Computed values

We ran OFR2 on substitutional Sb on the Pb site in Pb2TiNbO6 (lead titanium niobium oxide) in P4/mmm, no. 123 (1 of 8 replaced) (remark: doubtful: it includes the strain energy of another functional's geometry) and found that its substitution energy is 2.03 eV.
We ran HSE06 on substitutional Sn on the Al site (next to 4 As) in ordered Ga0.25Al0.75P0.5As0.5 in P-4m2, no. 115 (1 of 12 replaced) and found that its substitution energy is 2.23 eV.
We ran r2SCAN on substitutional Sc on the Ti site in intermetallic TiV5Pd2 in P-4m2, no. 115 (1 of 4 replaced) and found that its substitution energy is 0.71 eV.
When substitutional Hf on the Ta site (site 1 of 2) in intermetallic TaIr in Pmma, no. 51 (1 of 12 replaced) is calculated with PET-OMat-S (machine-learned potential), the substitution energy is -0.39 eV.
When substitutional Cd on the Zn site (site 2 of 2) in MgZn2O3 (magnesium zinc oxide) in P2_1/m, no. 11 (1 of 8 replaced) is calculated with PBEsol, the substitution energy is 1.18 eV.
When substitutional Si on the Ge site (9-fold site) in Zr5Ge3 (zirconium germanide) in Fmmm, no. 69 (1 of 12 replaced) is calculated with GAM (remark: doubtful: it includes the strain energy of another functional's geometry), the substitution energy is -0.77 eV.
We ran PBEsol on substitutional Sb on the Si site (site 3 of 4) in SnSi2N4 in Pm, no. 6 (1 of 8 replaced) and found that its substitution energy is 5.96 eV.
We ran r2SCAN on Si substituting for Ge in GdNiAl4Ge2 in R-3m (1 in 8) and found that its substitution energy is 0.27 eV.
We ran PBEsol on substitutional Si on the Al site (12-fold site) in intermetallic Ti2Co3Al3 in P4mm, no. 99 (1 of 12 replaced) and found that its substitution energy is -0.40 eV.
When substitutional S on the Te site in palladium ditelluride in P-3m1, no. 164 (1 of 36 replaced) is calculated with HSE06 (remark: doubtful: it includes the strain energy of another functional's geometry), the substitution energy is 0.59 eV.
We ran HSE06 on substitutional In on the Pb site (site 2 of 7) in Pb7SnSe3Te5 in P1, no. 1 (1 of 14 replaced) (remark: doubtful: it includes the strain energy of another functional's geometry) and found that its substitution energy is 0.63 eV.
When substitutional Pd on the Zr site in zirconium monosulfide in P4/nmm, no. 129 (1 of 16 replaced) is calculated with PBEsol, the substitution energy is 1.52 eV.